DFT results

Calculations on Pd2Pt2Al (C2/m) with r²SCAN (remark: without LO-TO splitting) yield a top optical phonon of 233 cm-1.